## Ni2IrTe4 [C2/m]
DFT-r2SCAN results
width of the photon-energy range with hyperbolic dispersion: 0.00 eV
mean ε2 over 800–2500 nm (interband only, no Drude term): 44